Calculated properties

compound	space group	functional	result
C30H24N4	P-1, #2	HSE	computed band gap Eg 2.82 eV
La2Fe2Ge2N	C2/m, #12	r²SCAN	electric field gradient Vzz at La -3.85 ×10²¹ V/m²; η of the EFG at La 0.80; magnitude of CQ(La) 19.2 MHz; highest NQR transition frequency for La 3.83 MHz; electric field gradient Vzz at Fe -1.56 ×10²¹ V/m²; η of the EFG at Fe 0.70